Compound	Symmetry	Case	Theory	Result
vacancy-ordered double perovskite PdRb2Cl6	-	(331) surface plane, terminated by 2 Cl over RbCl	r2SCAN+rVV10	occupied surface-state energy relative to the VBM 0.23 eV; azimuthally averaged tensile surface stress 0.0 N/m
C4H8N2O2Se	P-1, No. 2	4.5 GPa	HSE06+D3	electron effective mass m* 2.73 m0